Crystal & Space group & System & Theory & Remark & Average electron effective mass [m₀] \\
\hline
C5H14AsF3O2P2 & P-1 & - & r2SCAN+rVV10 & - & 2.40 \\
KAuTe2 & P4/mbm & - & r2SCAN+rVV10 & - & 0.61 \\
Sr2CrRuO6 & C2/m & - & r2SCAN+U & - & 1.80 \\
Sm3CuGeS7 & P63 & - & r²SCAN & - & 0.81 \\
Rb3U2O5F2 & Cmcm & - & r2SCAN+U & - & 7.30 \\
CsTlSO4 & Cmcm & - & r²SCAN & - & 0.59 \\
RaScF5 & Cmcm & - & r²SCAN & - & 7.20 \\
Sr2AuP & R3m & - & GGA-PBEsol & - & 0.36 \\
Co3(AsO4)2 & P21/c & - & r2SCAN+U & - & 0.40 \\
Ba2HfTiO6 & Fm-3m & - & r²SCAN & - & 0.82 \\
C6H12F6O8S4Sr & C2/c & - & r2SCAN+rVV10 & - & 23.00 \\
C18H16CuNa2O16 & P-1 & - & r2SCAN+rVV10 & - & 47.00 \\
Rb2Y2NpSe6 & C2/m & - & r2SCAN+rVV10 & - & 6.10 \\
Hf2PtS4Se2 & P3m1 & - & optB88-vdW & - & 0.65 \\
In3SeBr7 & P3m1 & - & r2SCAN+rVV10 & - & 0.40 \\
BaNiRu2O8 & C2/m & - & r2SCAN+U & - & 4.00 \\
Pb6Cd4Se4TeS5 & Pm & - & GGA-PBEsol & doubtful: the gap is so narrow that the bands may be inverted & 0.16 \\
Li8Ta2O9 & P-1 & - & r²SCAN & - & 1.40 \\
K3Tb2SbTe6 & C2/m & - & r2SCAN+rVV10 & - & 1.40 \\
C8H11BO4 & P-1 & - & r2SCAN+rVV10 & - & 3.60 \\
Hg7P4Br6 & P21/c & - & r2SCAN+rVV10 & - & 0.35 \\
SrY2Cl8 & P4/mmm & - & GGA-PBEsol & - & 0.96 \\
C12H8Br2N2O2Os & Pc & - & r2SCAN+rVV10 & - & 5.90 \\
Cs3Ag2I & P4/mmm & - & GGA-PBEsol & doubtful & 0.34 \\
Ag2HgSnTe2Se2 & C2 & - & r2SCAN+rVV10 & - & 0.08 \\
Sr3BiAs & Pmmn & - & r2SCAN+rVV10 & - & 0.53 \\
AgMgZnGaS4 & I-4 & - & HSE & - & 0.22 \\
ZnP2 & Pna21 & P = 5 GPa & r²SCAN & - & 0.46 \\
C14H10ClNO2 & P-1 & - & r2SCAN+rVV10 & - & 6.80 \\
Ba3SrAsSbBr2 & Pm & - & HSE & doubtful & 0.44 \\
KAu(IO3)4 & P1 & - & r²SCAN & - & 6.80 \\
La2LuAlO6 & P21/c & - & WC & doubtful & 2.29 \\